Simulation summary

HgZnTe₂ [I4̄2d, tetragonal], (102) surface plane, outermost layer Te, subsurface Hg₂Zn₂Te₂ by r²SCAN+rVV10 → surface energy per unit area 0.34 J/m²